At the r2SCAN+rVV10 level, SrCa(O2)2 (C2) shows a density ρ of 3.89 g/cm³, a signed distance to the hull of all other phases (positive above) of 21 meV atom⁻¹ and an E_coh of 4.75 eV per atom.
At the r²SCAN level, non-crystalline Cu₀.₆₆Si₀.₃₄ (remark: a learned potential made the glass; some cells are partly ordered) shows a density ρ of 6.72 g/cm³.
At the r2SCAN+rVV10 level, silicon aluminum oxynitride glass (Al/(Si+Al) = 0.3, N/(N+O) = 0.63) (remark: a learned potential made the glass) shows a density ρ of 3.002 g/cm³, a Young's modulus (Y) of 203.637 GPa, a ⟨CN_cation⟩ of 4.069, an average bond length d_avg of 1.755 Å and a formation energy of -1.784 eV per atom.
According to HSE06, Mn₅SeTe₄ (I-4m2) (remark: not the ground state) has a density ρ of 4.537 g/cm³, an average nearest-neighbor distance of 2.725 Å, a lattice parameter along the a axis of 4.481 Å, a c of 31.51 Å and a mean Mn-site bond distance (CN = 4) of 2.740 Å.
At the r2SCAN+rVV10 level, lanthanum magnesium strontium oxynitride glass (Mg/(La+Mg+Sr) = 0.12, Sr/(La+Mg+Sr) = 0.08, N/(N+O) = 0.06) (remark: a learned potential made the glass) shows a density ρ of 5.82 g/cm³.
At the PBEsol level, Hf₂Si₂TeS (P4mm) shows a density ρ of 8.512 g/cm³, an average nearest-neighbor distance of 2.652 Å, a mean interatomic distance between sulfur and its 5 nearest neighbouring atoms of 2.811 Å and a mean interatomic distance between tellurium and its 5 nearest neighbouring atoms of 2.948 Å.
According to r²SCAN, non-crystalline Fe₀.₆₈B₀.₁₄Ga₀.₁₂Zr₀.₀₆ (remark: a learned potential made the glass) has a density ρ of 7.42 g/cm³.
According to r2SCAN+rVV10, RbK₂Rh₉In₃Sn₈ (P-6m2) has a density ρ of 7.08 g/cm³, a signed distance to the hull of all other phases (positive above) of 67 meV atom⁻¹, an E_coh of 4.35 eV per atom and a total density of states (TDOS) at E_F of 0.76 per eV per atom.